Computed values

## Pt$_{3}$AgAu (Cm), R3m-ordered
N12 results
remark: doubtful: it includes the strain energy of another functional's geometry
configurational energy (Cm ordering taken as zero): 11.09 meV atom⁻¹